Within DFT (r2SCAN), Sc2PdCuGa4 (Amm2, orthorhombic) is found to have a real permittivity ε′ at 633 nm of 0.60 and an absorptive part ε2 of the complex permittivity for 633 nm light of 25.
Within DFT (r2SCAN), Ba3Pd2Ge4 (C2/m, monoclinic) is found to have a real permittivity ε′ at 633 nm of 1.2 and an absorptive part ε2 of the complex permittivity for 633 nm light of 9.5.
Within DFT (r2SCAN), Y5Ni2Al3 (Cmcm, orthorhombic) is found to have a real permittivity ε′ at 633 nm of -1.6 and an absorptive part ε2 of the complex permittivity for 633 nm light of 17.
Within DFT (r2SCAN), MgHfNi2 (P4/mmm, tetragonal) is found to have a real permittivity ε′ at 633 nm of -0.25 and an absorptive part ε2 of the complex permittivity for 633 nm light of 11.
Hf2Co (C2/m, monoclinic) was studied in DFT (r2SCAN), where its real permittivity ε′ at 633 nm equals 2.3 and its absorptive part ε2 of the complex permittivity for 633 nm light equals 24.
Within DFT (r2SCAN), Y6PdP2Se3 (C2/m) is found to have a real permittivity ε′ at 633 nm of 1.2 and an absorptive part ε2 of the complex permittivity for 633 nm light of 4.2.
Within DFT (r2SCAN), Mn2CoRu (P4/mmm, tetragonal) is found to have a real permittivity ε′ at 633 nm of 4.3 and an absorptive part ε2 of the complex permittivity for 633 nm light of 23.
V3FeRu2 (P4/mmm, tetragonal) was studied in DFT (r2SCAN), where its real permittivity ε′ at 633 nm equals 10 and its absorptive part ε2 of the complex permittivity for 633 nm light equals 31.
Sc4RuPd2Sn (R-3m) was studied in DFT (r2SCAN), where its real permittivity ε′ at 633 nm equals 2.3 and its absorptive part ε2 of the complex permittivity for 633 nm light equals 10.
La4YTe5 (I4/m, tetragonal) was studied in r2SCAN+rVV10, where its real permittivity ε′ at 633 nm equals -0.33 and its absorptive part ε2 of the complex permittivity for 633 nm light equals 3.9.
Within DFT (r2SCAN), MgPdPt4 (P21/m) is found to have a real permittivity ε′ at 633 nm of -15 and an absorptive part ε2 of the complex permittivity for 633 nm light of 19.
YMn2CP (Cmcm, orthorhombic) was studied in DFT (r2SCAN), where its real permittivity ε′ at 633 nm equals 4.6 and its absorptive part ε2 of the complex permittivity for 633 nm light equals 17.
Cu4AuGe (Imma, orthorhombic) was studied in DFT (r2SCAN), where its real permittivity ε′ at 633 nm equals -13 and its absorptive part ε2 of the complex permittivity for 633 nm light equals 13.
LiNi3Ge (Cmcm, orthorhombic) was studied in DFT (r2SCAN), where its real permittivity ε′ at 633 nm equals -6.4 and its absorptive part ε2 of the complex permittivity for 633 nm light equals 17.
YCoRuGa2 (I-4m2, tetragonal) was studied in DFT (r2SCAN), where its real permittivity ε′ at 633 nm equals -1.4 and its absorptive part ε2 of the complex permittivity for 633 nm light equals 19.
Within DFT (r2SCAN), Ni3InGe2 (P6/mmm, hexagonal) is found to have a real permittivity ε′ at 633 nm of -6.8 and an absorptive part ε2 of the complex permittivity for 633 nm light of 16.